Simulation summary

1. Ti5Fe4Ni (space group P4/mmm): DFT (r2SCAN) interband ε2 (3 eV) 24, interband ε2 (5 eV) 12